DFT results

- HfZrTa2NbC5 (Imm2), (001) biaxial strain, ε = -1.5%: r2SCAN meta-GGA first-shell Ta bond distance (max.) 2.248 Å, ε⊥ (normal to the (001) plane) 0.855 %